First-principles data

1. tetragonal Tl4MnCl6 in No. 128: r2SCAN+U+rVV10 computed smallest valence-to-conduction band separation at the same k-point 3.22 eV, computed fundamental gap including spin–orbit effects 2.80 eV
2. hexagonal V5BGe3 in No. 193, Pb at the Ge position (Pb_Ge), Pb doping level: 8.33%: r2SCAN cell length a 7.366 Å, lattice parameter c 4.937 Å, average distance from the dopant site to its 13 nearest neighbors 2.811 Å, change in average atomic volume 2.210 %
3. cubic Li2NiGe3O8 in No. 212: r2SCAN+U and HSE06 strongest infrared line wavenumber 413 cm-1, maximum IR mode intensity 3096 km/mol, IR intensity summed over all modes 8033 km/mol, highest polar longitudinal optical phonon frequency 729 cm-1
4. monoclinic Na2TiO3 in No. 15, temp. 600 K: r2SCAN 100 × F_cubic/F_harmonic at classical thermal displacements 24, percentage share of four-phonon interactions in the scattering of heat-conducting phonons 12, tunnelling contribution as a percentage of thermal conductivity 17
5. trigonal TaNb2W3C3 in No. 156, neutral antisite Nb on the Ta sublattice (NbTa), 36-atom simulation cell: HSE06 density of states within about 0.4 eV of the Fermi energy 0.294 states/eV per atom
6. α-RuP4: r2SCAN + spin-orbit coupling (remark: The undoped crystal's own electrons and holes change the coefficient by 10 μV/K or more up to 10¹⁹ per cm³ at 900 K, and the second set's often at heavier doping and lower temperature too. Those values hang on the gap, and on giving electrons and holes the same relaxation time. r2SCAN usually makes a gap too narrow. HSE06 gives these bands a gap of 1.49 eV) thermopower S (undoped, T = 600 K) 105 μV K⁻¹, thermopower S (undoped, T = 900 K) 71 μV K⁻¹
7. hexagonal YbRh6As4 in No. 187: r2SCAN K_0 190 GPa
8. tetragonal PbTeO3 in No. 76, electrons: HSE06 + spin-orbit coupling Seebeck coefficient α for a doping density of 1e+18/cm³ at 900 K -721 μV K⁻¹, Seebeck coefficient α for a doping density of 1e+19/cm³ at 900 K -523 μV K⁻¹, Seebeck coefficient α for a doping density of 1e+20/cm³ at 900 K -326 μV K⁻¹, Seebeck coefficient α for a doping density of 1e+21/cm³ at 900 K -141 μV K⁻¹
9. monoclinic Rb4HCl2Br in No. 10: HSE06+BSE binding energy E_b of the lowest-energy direct exciton 1.417 eV, energy of the first bright exciton 3.315 eV, refractive index n at 589 nm with electron-hole interaction 1.824
10. tetragonal GeBr4 in No. 121: HSE06+D3 average electron effective mass 0.97 m_e
11. orthorhombic MnNb4Te4 in No. 72, double counting: fixed, bands: pbesol, kelvin: 600: PBEsol+DMFT at 600 K with a fixed double counting, paramagnetic band gap of the paramagnetic state from DMFT 0.0 eV, m*/m_DFT from DMFT 1.53, DMFT Sommerfeld coefficient C_el/T per formula unit 26.6 mJ/(mol K²), maximum persistent local magnetic moment along one axis in the paramagnetic state (DMFT) 0.93 μB, maximum root-mean-square z component of the instantaneous local moment in DMFT 2.18 μB
12. rhombohedral Mn4CoTe6 in No. 148: PBEsol net magnetic moment μ 1.02 μB per atom
13. Fe-langasite Ba3Fe3NbSi2O14: r2SCAN+U constant-volume specific heat (Cv, 298 K) 0.449 J/(g K)
14. tetragonal In3Te2Se in No. 139: r2SCAN+rVV10 principal component of the electric field gradient at the tellurium site -2.71 ×10²¹ V/m², asymmetry parameter η of the Te EFG tensor 0.00, principal component of the electric field gradient at the selenium site 4.98 ×10²¹ V/m², asymmetry parameter η of the Se EFG tensor 0.00
15. amorphous Al0.77Hf0.17Sr0.06O1.4N0.11: r2SCAN+rVV10 (remark: a learned potential made the glass) Cahill-Pohl lower limit to the thermal conductivity at room temperature 1.2 W/mK, Cahill minimum lattice thermal conductivity κ_min at high temperature 1.5 W/mK, longitudinal acoustic velocity 6.46 km s⁻¹, transverse sound velocity 3.52 km s⁻¹
16. tetragonal Mo3Cr2 in No. 123, -1.2% strain applied along the [001] axis: r2SCAN cell volume per atom 13.9 Å3/atom
17. 6-MnP4 in No. 2, holes: r2SCAN + spin-orbit coupling (remark: The undoped crystal's own electrons and holes change the coefficient by 10 μV/K or more up to 10¹⁸ per cm³ at 600 K and up to 10¹⁹ at 900 K, and the second set's often at heavier doping and lower temperature too. Those values hang on the gap, and on giving electrons and holes the same relaxation time. r2SCAN usually makes a gap too narrow) Seebeck coefficient α for a doping density of 1e+18/cm³ at room temperature 539 μV K⁻¹, Seebeck coefficient α for a doping density of 1e+19/cm³ at room temperature 343 μV K⁻¹, Seebeck coefficient α for a doping density of 1e+20/cm³ at room temperature 167 μV K⁻¹, Seebeck coefficient α for a doping density of 1e+21/cm³ at room temperature 91 μV K⁻¹
18. Zr4SbAsP2 in P-6m2, (0001) surface, ending in Zr over P, Zr and As and, on the other side, ending in Sb over Zr: r2SCAN surface energy averaged over both terminations 2.02 J m⁻², mean tensile surface stress averaged over in-plane directions 3.9 N/m
19. tetragonal ZrTi2Zn in No. 123: r2SCAN average Bader volume of Zr 18.5 Å3, average Bader volume of Ti 15.1 Å3, average Bader volume of Zn 22.2 Å3
20. Ag3NpCl7 in Cm: r2SCAN+rVV10 Np local moment 2.88 μB
21. Sr2CoReO6 in P21/c: r2SCAN+U electron effective mass along b 1.9 m_e, electron effective mass m_e* at 8° from a 1.9 m_e, electron effective mass m_e* at 8° from the (001) normal 6.9 m_e
22. tetragonal Ti2MoCo in No. 123: r2SCAN titanium 3d occupation number per atom 2.9, normalized first moment of the occupied Ti 3d projected density of states about E_F -1.70 eV, molybdenum 4d occupation number per atom 5.6, normalized first moment of the occupied Mo 4d projected density of states about E_F -1.77 eV, cobalt 3d occupation number per atom 7.8, normalized first moment of the occupied Co 3d projected density of states about E_F -1.98 eV
23. tetragonal SrCu2As2 in No. 129: r2SCAN K_0 83 GPa
24. monoclinic AgAu(CN)4 in No. 13: r2SCAN K_0 21 GPa
25. orthorhombic Y2PdSn4 in No. 38: r2SCAN ρλ figure of merit along the worst transport axis 46.8 ×10⁻¹⁶ Ω m²
26. monoclinic ordered ZnSiSb0.5As1.5 in No. 5: r2SCAN + spin-orbit coupling (remark: The undoped crystal's own electrons and holes change the coefficient by 10 μV/K or more up to 10¹⁸ per cm³ at 900 K, and the second set's often at heavier doping and lower temperature too. Those values hang on the gap, and on giving electrons and holes the same relaxation time. r2SCAN usually makes a gap too narrow. HSE06 gives these bands a gap of 1.29 eV) thermopower S (undoped, T = 600 K) -251 μV K⁻¹, thermopower S (undoped, T = 900 K) -166 μV K⁻¹
27. tetragonal CuMg2InS4 in No. 121, Mg vacancy (VMg): HSE06 (remark: further charges may be stable) (+/0) thermodynamic transition level above the valence band edge 0.03 eV, donor ionization energy (+/0) 2.37 eV, acceptor ionization energy (0/-) 0.61 eV, (0/-) thermodynamic transition level below the conduction band edge 1.79 eV, (-/2-) thermodynamic transition level above the valence band edge 1.10 eV, (-/2-) thermodynamic transition level below the conduction band edge 1.30 eV
28. rhombohedral YMgScZrO6 in No. 146: r2SCAN formation energy from the elements -3.58 eV/atom
29. orthorhombic Sr4Zr3O10 in No. 42: r2SCAN cell volume per atom 14.8 Å3/atom
30. monoclinic InGaCuO4 in No. 8: SevenNet-l3i5 (machine-learned potential) cell volume per atom 12.0 Å3/atom
31. ScAu2Al in Fm-3m: r2SCAN average Bader charge of Sc 1.65 e, average Bader charge of Au -1.51 e, average Bader charge of Al 1.37 e
32. amorphous As16Ge15Te69: r2SCAN+rVV10 (remark: a learned potential made the glass) average Born dynamical charge of arsenic 1.09 e, average Born dynamical charge of germanium 2.08 e, average Born dynamical charge of tellurium -0.69 e